| formula | symmetry | case | functional | maximum power factor per unit relaxation time (PF/τ) at 300 K [×10¹⁰ W/(m K² s)] | maximum power factor per unit relaxation time (PF/τ) at 600 K [×10¹⁰ W/(m K² s)] | maximum power factor per unit relaxation time (PF/τ) at 900 K [×10¹⁰ W/(m K² s)] |
|---|---|---|---|---|---|---|
| SrAl2O4 | P63 | electrons | r2SCAN + spin-orbit coupling | 2.7 | 7.5 | 14 |